Simulation summary

r²SCAN gives SrIrBN in #129 an unscreened plasma energy of the conduction electrons of 5.22 eV, a minimum Drude plasma frequency over polarization directions of 0.44 eV, an energy of the lowest plasmon mode of 3.19 eV, an extent of the optically clear region above the plasmon energy of 0.00 eV and a solar absorptance α_s (opaque) of 41 %. r²SCAN predicts that EuRh6Si4 in #187 has an unscreened plasma energy of the conduction electrons of 3.04 eV, a minimum Drude plasma frequency over polarization directions of 2.95 eV, an energy of the lowest plasmon mode of 18.51 eV, a solar absorptance α_s (opaque) of 45 %, a luminous transmittance of a 10 nm thick film of 21 % and a spectral extent of optical hyperbolicity of 0.00 eV. r²SCAN predicts that La3Ni2PtSn3 in #189 has an unscreened plasma energy of the conduction electrons of 1.99 eV, a minimum Drude plasma frequency over polarization directions of 1.52 eV, an energy of the lowest plasmon mode of 13.40 eV, a solar absorptance α_s (opaque) of 46 %, a luminous transmittance of a 10 nm thick film of 20 % and a spectral extent of optical hyperbolicity of 0.00 eV. r²SCAN predicts that Pd4CuGa in Cmmm has an unscreened plasma energy of the conduction electrons of 5.66 eV, a minimum Drude plasma frequency over polarization directions of 4.92 eV, a plasmonic quality factor −ε_1/ε_2 at 633 nm of 0.60, a solar absorptance α_s (opaque) of 34 %, a luminous transmittance of a 10 nm thick film of 30 % and a spectral extent of optical hyperbolicity of 0.00 eV. r²SCAN gives YRuRhP2 in #119 an unscreened plasma energy of the conduction electrons of 4.44 eV, a minimum Drude plasma frequency over polarization directions of 3.77 eV, an energy of the lowest plasmon mode of 18.50 eV, a solar absorptance α_s (opaque) of 46 %, a luminous transmittance of a 10 nm thick film of 30 % and a spectral extent of optical hyperbolicity of 0.00 eV. r²SCAN predicts that Rh3Be5 in #65 has an unscreened plasma energy of the conduction electrons of 4.65 eV, a minimum Drude plasma frequency over polarization directions of 3.79 eV, an energy of the lowest plasmon mode of 23.20 eV, a plasmonic quality factor −ε_1/ε_2 at 633 nm of 0.03, a solar absorptance α_s (opaque) of 42 % and a luminous transmittance of a 10 nm thick film of 23 %. r²SCAN predicts that ScPt2In7 in #139 has an unscreened plasma energy of the conduction electrons of 5.09 eV, a minimum Drude plasma frequency over polarization directions of 4.22 eV, an energy of the lowest plasmon mode of 12.48 eV, a plasmonic quality factor −ε_1/ε_2 at 633 nm of 0.05, a solar absorptance α_s (opaque) of 36 % and a luminous transmittance of a 10 nm thick film of 18 %. r²SCAN predicts that Ni3Pt4B2 in C2/m has an unscreened plasma energy of the conduction electrons of 4.60 eV, a minimum Drude plasma frequency over polarization directions of 4.03 eV, an energy of the lowest plasmon mode of 23.84 eV, a plasmonic quality factor −ε_1/ε_2 at 633 nm of 0.46, a solar absorptance α_s (opaque) of 34 % and a luminous transmittance of a 10 nm thick film of 24 %. r²SCAN gives Nb12IrAl3 in #47 an unscreened plasma energy of the conduction electrons of 2.98 eV, a minimum Drude plasma frequency over polarization directions of 2.70 eV, an energy of the lowest plasmon mode of 19.73 eV, a plasmonic quality factor −ε_1/ε_2 at 633 nm of 0.20, a solar absorptance α_s (opaque) of 34 % and a luminous transmittance of a 10 nm thick film of 15 %. r²SCAN gives Rh2SnSb in #31 an unscreened plasma energy of the conduction electrons of 3.50 eV, a minimum Drude plasma frequency over polarization directions of 2.40 eV, an energy of the lowest plasmon mode of 17.39 eV, a solar absorptance α_s (opaque) of 49 %, a luminous transmittance of a 10 nm thick film of 24 % and a spectral extent of optical hyperbolicity of 0.08 eV. r²SCAN+rVV10 predicts that CuZnTe2 in #160 has an unscreened plasma energy of the conduction electrons of 3.85 eV, a minimum Drude plasma frequency over polarization directions of 3.56 eV, an energy of the lowest plasmon mode of 1.89 eV, an extent of the optically clear region above the plasmon energy of 0.98 eV, a solar absorptance α_s (opaque) of 54 % and a luminous transmittance of a 10 nm thick film of 92 %. r²SCAN gives L10 PdCd an unscreened plasma energy of the conduction electrons of 7.18 eV, a minimum Drude plasma frequency over polarization directions of 6.33 eV, a plasmonic quality factor −ε_1/ε_2 at 633 nm of 0.63, a solar absorptance α_s (opaque) of 32 %, a luminous transmittance of a 10 nm thick film of 39 % and a spectral extent of optical hyperbolicity of 0.00 eV. r²SCAN predicts that CaIr6Ge3Si in #187 has an unscreened plasma energy of the conduction electrons of 3.44 eV, a minimum Drude plasma frequency over polarization directions of 3.38 eV, an energy of the lowest plasmon mode of 21.60 eV, a solar absorptance α_s (opaque) of 47 %, a luminous transmittance of a 10 nm thick film of 25 % and a spectral extent of optical hyperbolicity of 0.00 eV. r²SCAN predicts that Li6CrH8 in #225 has an unscreened plasma energy of the conduction electrons of 1.51 eV, an energy of the lowest plasmon mode of 1.30 eV, an extent of the optically clear region above the plasmon energy of 1.06 eV, a solar absorptance α_s (opaque) of 79 %, a luminous transmittance of a 10 nm thick film of 89 % and an interband ε_2 averaged over 800–2500 nm of 3.9. r²SCAN predicts that Pd3PtIn4 in #146 has an unscreened plasma energy of the conduction electrons of 4.83 eV, a minimum Drude plasma frequency over polarization directions of 4.72 eV, an energy of the lowest plasmon mode of 11.69 eV, a plasmonic quality factor −ε_1/ε_2 at 633 nm of 0.28, a solar absorptance α_s (opaque) of 38 % and a luminous transmittance of a 10 nm thick film of 22 %. r²SCAN predicts that Ba2Au6SnSi in #166 has an unscreened plasma energy of the conduction electrons of 4.24 eV, a minimum Drude plasma frequency over polarization directions of 4.08 eV, an energy of the lowest plasmon mode of 10.44 eV, a plasmonic quality factor −ε_1/ε_2 at 633 nm of 0.40, a solar absorptance α_s (opaque) of 38 % and a luminous transmittance of a 10 nm thick film of 32 %.